HSE06+D3(BJ) predicts that MoWNbS6 in P3m1 has a unit cell volume of 152.5 Å³ and a number of atoms in the cell of 9.
MACE-MPA-0 (machine-learned potential) predicts that PdAgO2 in Pmmm has a unit cell volume (4 atoms) of 55.83 Å³.
DFT (r2SCAN) gives YLaS2 in R-3m a unit cell volume (hexagonal axes, Z = 3) of 278.7 Å³.
DFT-PBEsol gives TaAlPb2O6 in P4/mmm a unit cell volume of 121.7 Å³, a number of formula units Z of 1 and a volume per atom of 12.17 Å³.
vdW-DF3-opt2 gives ZrNbN in P4/nmm a unit cell volume (Z = 2) of 88.25 Å³.
DFT (r2SCAN) gives Sr4NaB3N6 in Im-3m a unit cell volume (28 atoms) of 427.8 Å³.
rMS-RPBEl predicts that AgAuF6 in P312 has a unit cell volume (8 atoms) of 131.4 Å³.
PET-OMat-S (machine-learned potential) predicts that AlB2P2As in I-4m2 has a unit cell volume (Z = 2) of 183.8 Å³.
PET-OMAD-S (machine-learned potential) gives CaN6 in Fddd a unit cell volume of 725.6 Å³ and a number of atoms in the cell of 56.
vdW-DF2 gives D022 Ni3V a unit cell volume of 95.85 Å³ and a number of atoms in the cell of 8.
PET-OMat-S (machine-learned potential) predicts that CrNbF6 in P4/mmm has a unit cell volume of 143.0 Å³ and a number of atoms in the cell of 8.
DFT-PBEsol predicts that Pt2SiSn in Fdd2 has a unit cell volume of 1123 Å³ and a number of formula units Z of 16.
DFT (r2SCAN) gives Mg7Se6Te in R3m a unit cell volume (hexagonal axes) of 1146 Å³, a number of atoms in the cell of 42 and a volume per atom of 27.28 Å³.
DFT (LDA) gives NbAs in R3m a unit cell volume (hexagonal axes) of 204.8 Å³ and a number of atoms in the cell of 12.
PET-OMat-S (machine-learned potential) gives CrTiO4 in Cmmm a unit cell volume of 124.4 Å³ and a number of formula units Z of 2.
MACE-MPA-0+D3(BJ) (machine-learned potential) predicts that ZrSe2 (zirconium diselenide) in P-3m1 has a unit cell volume (3 atoms) of 73.70 Å³.
DFT (r2SCAN) predicts that InMn3C in Pm-3m has a unit cell volume (Z = 1) of 67.51 Å³ and a volume per atom of 13.50 Å³.
r2SCAN+rVV10 predicts that C10H9N3O4 in P-1 has a unit cell volume of 469.6 Å³, a number of formula units Z of 2 and a volume per atom of 9.030 Å³.
rev-vdW-DF2 predicts that PtZr2HfTe8 in P2/m has a unit cell volume (Z = 1) of 345.4 Å³ and a volume per atom of 28.78 Å³.
DFT (r2SCAN) gives Be4ZnSe5 in R3m a unit cell volume (hexagonal axes) of 548.7 Å³ and a number of atoms in the cell of 30.
DFT-PBEsol predicts that In4SiGeS10 in P1 has a unit cell volume of 432.4 Å³ and a number of atoms in the cell of 16.
DFT-PBEsol gives Mo2LaCsO8 in P-3m1 a unit cell volume (Z = 1) of 269.7 Å³.
DFT-PBE predicts that SnAuLu in F-43m has a unit cell volume (Z = 4) of 295.3 Å³.
r2SCAN+U predicts that CoMgCuF6 in C2/c has a unit cell volume (Z = 4) of 400.7 Å³ and a volume per atom of 11.13 Å³.
PBE0 gives W12Sc7MnO48 in P1 a unit cell volume (Z = 1) of 1249 Å³ and a volume per atom of 18.37 Å³.
SevenNet-0 (machine-learned potential) predicts that Ti2CaSrO6 in P4/mmm has a unit cell volume of 120.2 Å³ and a number of formula units Z of 1.
DFT (r2SCAN) predicts that MgCu2GeTeSe3 in Cm has a unit cell volume (Z = 2) of 383.7 Å³.
DFT (r2SCAN) predicts that ZnAuCsSe2 in Cmme has a unit cell volume (Z = 4) of 585.7 Å³.
r2SCAN+rVV10 gives Mg(SCN)2 (magnesium thiocyanate) in C2/m a unit cell volume of 244.9 Å³, a number of atoms in the cell of 14 and a volume per atom of 17.49 Å³.
r2SCAN+rVV10 gives Hf4S in Pm-3m a unit cell volume of 107.4 Å³ and a number of atoms in the cell of 5.
DFT-PBEsol gives Ga4PN3 in P-43m a unit cell volume of 106.6 Å³, a number of atoms in the cell of 8 and a volume per atom of 13.33 Å³.
Stillinger-Weber (force field) predicts that CdHgZn4Te6 in P3m1 has a unit cell volume of 361.0 Å³ and a number of atoms in the cell of 12.